When CdI2-type CoBr2 (at T = 300 K) is calculated with r²SCAN+U+rVV10, the median MFP of heat-carrying phonons is 14 nm, the median group velocity of heat-carrying phonons is 2.0 km/s and the median heat-carrier lifetime is 5.6 ps.
When C16H15BrN2S2 [P-1] is calculated with r²SCAN+rVV10, the hole mass 8° off [1−10] is 2.7 m₀, the hole mass 26° off [110] is 3.5 m₀ and the m_h at 20° to [001] is 13 m₀.
We ran r²SCAN+rVV10 on bcc chromium(100) on a rhombohedral Ba2NF(10-14) substrate and found that its minimum atom–atom distance between film and substrate is 1.82 Å and its interfacial dipole energy is 2.79 eV.
When NiZnCu2O4 [P2/c, monoclinic] is calculated with r²SCAN+U, the calculated density is 6.67 g/cm3 and the energy above the convex hull of competing phases is 64 meV/atom.